Ba2NiPtO6 (No. 156) was studied in DFT-HSE06 (remark: doubtful: it includes the strain energy of another functional's geometry), where its formation enthalpy equals -1.68 eV atom⁻¹.
Within DFT-HSE06, CaLaAgTe3 (No. 11) is found to have an optical dielectric constant of 7.95, a refractive index of 2.82, a birefringence δ of 0.236, a normal-incidence reflectivity from ε∞ of 0.227 and a high-frequency polarizability α∞ of 31.1 Å³ per formula unit.